{"formula": "cubic Mo3Rh", "sg": "Fm-3m", "xc": "DFT (LDA)", "unit cell volume [Å³]": 236.4, "number of atoms in the cell": 16}
{"formula": "orthorhombic Li7Pb2", "sg": "Cmmm", "xc": "PET-OMat-S (machine-learned potential)", "unit cell volume (36 atoms) [Å³]": 670.0, "volume per atom [Å³]": 18.61}